DFT results

## monoclinic magnesium zinc oxide Mg5ZnO6 (C2/m), Al substituting for Zn, optimal growth conditions for forming the defect
r²SCAN with HSE06 band edges results
ΔE_f(q = +1) with the Fermi energy at the VBM: -2.69 eV
ΔE_f(q = 0) with the Fermi energy at the VBM: 2.78 eV

## cubic magnesium ruthenium oxide Mg6RuO8 (Fm-3m)
r²SCAN results
magnetic moment: 0.00 μ_B/atom

## C9H4S4 (C2/c)
HSE results
calculated energy band gap: 2.71 eV

## ZnMgTe (81.25% Zn)/HgCdSe (6.25% Hg) heterojunction (substrate: Hg0.0625Cd0.9375Se(110))
HSE06 + spin-orbit coupling results
conduction band offset of Hg0.0625Cd0.9375Se with respect to Zn0.8125Mg0.1875Te: -1.419 eV
valence band offset of Zn0.8125Mg0.1875Te with respect to Hg0.0625Cd0.9375Se: 0.599 eV
calculated band gap E_g of Zn0.8125Mg0.1875Te: 2.083 eV
calculated band gap E_g of Hg0.0625Cd0.9375Se: 1.263 eV

## hexagonal intermetallic TaRu7 (P-6m2)
r²SCAN results
axial strain ε_a (%) at a volume strain of 1%: 0.35
% change in c per 1% change in cell volume: 0.30

## tetragonal intermetallic MgHfRhIn(100) surface (P4mm), RhIn termination above MgHf
r²SCAN results
WF: 4.13 eV

## orthorhombic manganese iridium silicide MnIrSi(100) surface (Pnma)
r²SCAN results
WF: 3.94 eV

## orthorhombic GeIrLi2O6 (Pnn2)
HSE results
largest atomic magnetic moment: 1.11 μ_B
J_s: 0.00 T
min(E_non-FM) − E_FM: -39 meV per magnetic atom

## monoclinic FrGaO8Se2 (C2/m)
r²SCAN shifted to the HSE06 gap results
direct-transition absorption onset at α = 1 × 10⁴ cm⁻¹: 5.52 eV
calculated offset of the absorption onset above the band gap: 0.51 eV
direct-transition absorption onset at α = 10 × 10⁴ cm⁻¹: 6.35 eV
linear absorption coefficient (direct transitions, 589 nm): 0.00 per μm
ideal solar cell efficiency for a 0.5 μm thick absorber with direct absorption only: 0.0 %

## monoclinic Ag4Br3Cl2 (C2/c)
r²SCAN+rVV10 results
⟨q_Bader⟩(Ag): 0.61 e
⟨q_Bader⟩(Br): -0.44 e
⟨q_Bader⟩(Cl): -0.56 e

## GaAs covered by a-Si0.9La0.1O1.42N0.35
r²SCAN with hybrid band edges results
remark: a learned potential made the glass; this method failed its lab check
ΔE_c (barrier for electrons): 3.13 eV
ΔE_v (barrier for holes): 2.609 eV

## rhombohedral F6IRb (R-3)
HLE16 results
remark: doubtful
effective mass of electrons: 5.52 m0